Simulation summary

## Sr3Ge2O7 (P21/c)
r²SCAN+rVV10, harmonic results
softest optical mode frequency at the Γ point (r2SCAN, negative for an unstable mode): 57 cm-1
frequency of the top phonon branch at Γ at the r2SCAN level, ignoring LO-TO splitting: 823 cm-1
lowest cell-doubling phonon frequency (r2SCAN, negative if imaginary): 44 cm-1
largest-magnitude imaginary frequency in the r2SCAN phonon spectrum (shown as negative, 0 if none): 0 cm-1
phonon cutoff frequency from r2SCAN: 830 cm-1
centre of gravity of the r²SCAN vibrational density of states: 333 cm-1